monoclinic SrScAgTe₃ (No. 11) / DFT-HSE06 / unit cell volume (12 atoms): 357.3 Å³
tetragonal RhCo₂Ni₂Al₅ (No. 123) / DFT-r2SCAN / unit cell volume: 119.3 Å³ / number of atoms in the cell: 10 / volume per atom: 11.93 Å³
InAlN2 (P-6m2) / DFT-r2SCAN / unit cell volume: 50.45 Å³ / number of formula units Z: 1
rhombohedral Rb₃K₂AuP₂ (No. 166) / r²SCAN+rVV10 / conventional cell volume (hexagonal axes, Z = 3): 749.3 Å³ / volume per atom: 31.22 Å³